DFT results

| Formula | Space group | System | Theory | Remark | Result |
|---|---|---|---|---|---|
| AgRuO3 | R-3c | - | DFT-r2SCAN | - | highest phonon frequency 631 cm-1 |
| Zn2SnO4 | Cmmm | (110) surface, 9.6 Å film | DFT-HSE06 | - | mean distance to the nearest neighbour 1.938 Å; distance between the film's outermost nuclei 7.370 Å; shortest distance between two atoms 1.889 Å |
| CsLiCdSe2 | P2/c | - | DFT-HSE06 | - | volume 29 Å³/atom |
| LiCaSn | P-6m2 | - | PBEsol + spin-orbit coupling | - | plasma energy 2.4 eV; root mean square Fermi speed 0.39 ×10⁶ m/s; states of both spins at Fermi level 0.34 per eV per atom; electron phonon coupling lambda 0.27; transport electron phonon coupling 0.30; phonon energy below which half of the transport coupling lies 12 meV |
| Ba2Fe3HP6O22 | P-1 | - | r2SCAN+U | - | volume 13 Å³/atom |
| Lu2Ru0.75Ti1.25O7 | Fd-3m | substitutionally disordered alloy | DFT-r2SCAN | - | mean nearest neighbour distances (Ru–O) 1.99 Å; mean nearest neighbour distances (Ti–O) 1.95 Å |
| Sr2ScAlS5 | Cmc21 | - | DFT-r2SCAN | - | mean longitudinal polar phonon 34 meV |
| VMnFeSi | F-43m | - | derived from r2SCAN, and from the RPA on the lowest face (on RPBE's orbitals, with r2SCAN's relaxation) | - | Griffith toughness by the RPA 1.60 MPa √m |
| Al7BN8 | Cm | N monovacancy (VN), site 2a at 0.42 0 0.67 | r2SCAN with HSE06 band edges | - | transition level above valence band (+3/+2) 0.81 eV; transition level above valence band (+2/+1) 1.21 eV; transition level below conduction band (+2/+1) 3.87 eV; transition level above valence band (+1/0) 4.17 eV; transition level below conduction band (+1/0) 0.92 eV |
| Y2Mg3Ag4 | P-3m1 | - | DFT-r2SCAN | - | unscreened plasma energy of free electrons 4.49 eV; least unscreened plasma energy over polarisations 4.38 eV; lowest plasmon 11.21 eV; plasmonic quality −ε1/ε2 at 633 nm 0.97; sunlight absorbed by an opaque piece 34 %; daylight through a 10 nm film 45 % |
| YVSe4 | P-1 | at 300 K | r2SCAN+rVV10 | - | frequency below which heat is carried (50%) 25 cm-1; frequency below which heat is carried (90%) 76 cm-1 |
| MoIrP | Pnma | - | DFT-r2SCAN | - | states at the Fermi level 0.19 per eV per atom |
| ScNbO4 | Cmmm | - | DFT-r2SCAN | - | nearest neighbours (Nb–O) 1.95 Å; nearest neighbours (Sc–O) 2.08 Å |
| Co5Ir | P-62m | - | DFT-r2SCAN | - | shear modulus 101 GPa; Young's modulus 266 GPa; Poisson ratio 0.32; density 11.8 g/cm³; hydrostatic bulk modulus 245 GPa; universal anisotropy index 0.25 |
| Sr4Ti3VO12 | I4/mmm | - | r2SCAN+U | - | distance to the next valence band of its spin 1.03 eV |
| LaNiRuP2 | I-4m2 | - | DFT-r2SCAN | - | site moments (La) 0.03 μB; site moments (Ni) 0.27 μB; site moments (Ru) 0.17 μB |
| TaFeCoSn | F-43m | 119Sn Mössbauer spectroscopy | DFT-r2SCAN | - | isomer shift against CaSnO3 or SnO2 (Sn) 1.08 mm/s; quadrupole splitting (Sn) 0.00 mm/s |
| 2H-WS2 | P63/mmc | Bi on S's site | r2SCAN+rVV10 with HSE06 band edges | - | transition level above valence band (0/-1) 0.30 eV |
| Cs3Al2Sb3 | P21/m | Sb-site C (CSb), site 2e at 0.32 0.25 0.46, in the growth that favours it most | r2SCAN+rVV10 with HSE06 band edges | further charges may be stable | formation energy with Fermi level in mid gap 1.70 eV |
| Rb2OsO2F4 | C2/m | - | DFT-r2SCAN | - | mean electronic relative permittivity 2.546; long-wavelength refractive index (mean over directions) 1.596 |
| O1-nickel dioxide | P-3m1 | - | r2SCAN+D3(BJ) | - | electron effective mass 0.80 m_e |
| Sc6PtTe2 | P-62m | - | DFT-r2SCAN | - | formation energy -1.0 eV/atom |
| Ag2PbP2O7 | P-1 | (01-1) surface | DFT-r2SCAN | - | surface ionization energy 6.4 eV |
| amorphous 76.5SiO2·23.5B2O3 | - | - | r2SCAN+rVV10 | a learned potential made the glass | density 2.091 g/cm³; Young's modulus 46.170 GPa; mean coordination of the cations 3.614; mean bond length 1.539 Å; formation energy -2.817 eV/atom |
| LaAu7O12 | Im-3 | - | MACE-MPA-0 (machine-learned potential) | - | formation energy -0.6 eV/atom |
| Zr2BiSb2 | P4/mbm | - | DFT-r2SCAN | - | electrons per atom (filled shells, Zr 4d) 3.2; band centre from the Fermi level (filled shells, Zr 4d) -2.21 eV; electrons per atom (filled shells, Bi 6s) 1.7; band centre from the Fermi level (filled shells, Bi 6s) -11.12 eV; electrons per atom (filled shells, Bi 6p) 3.3; band centre from the Fermi level (filled shells, Bi 6p) -2.62 eV |
| ZnSn2O5 | Cmcm | positive charge carriers (holes) | r2SCAN + spin-orbit coupling | - | highest power factor over relaxation time (600 K) 54 ×10¹⁰ W/(m K² s); highest power factor over relaxation time (900 K) 68 ×10¹⁰ W/(m K² s) |
| Sc2Mg3Cu4 | P-3m1 | - | DFT-r2SCAN | - | permittivity at 633 nm (ε1) -8.0; permittivity at 633 nm (ε2) 11 |
| V3Fe2 | P4/mmm | (110) face, 6.1 Å film | DFT-PBEsol | - | density of states within about 0.2 eV of the Fermi level 1.057 states/eV per atom; spin polarisation near the Fermi level 1.42 %; largest spin moment on one atom 0.453 μB |
| ordered Ga0.75Al0.25P0.5Sb0.5 | Pmm2 | Ga-site Hg (HgGa) (site 2 of 3), 4.17% Hg | DFT-HSE06 | - | calculated widest gap near the Fermi level 0.624 eV; calculated gap between filled and empty levels 0.000 eV |
| Ta3Nb2Mo2P7 | P3m1 | neutral Mo monovacancy (VMo) (site 1 of 2), 42-atom cell | DFT-HSE06 | - | density of states within about 0.4 eV of the Fermi level 0.238 states/eV per atom |
| NaPt2Se3 | R-3m | - | DFT-PBEsol | doubtful | mean electronic relative permittivity 12.44; lattice thermal conductivity across the c axis at 300 K 3.831 W/(m K); lattice thermal conductivity along the c axis at 300 K 0.602 W/(m K); long-wavelength refractive index (mean over directions) 3.527 |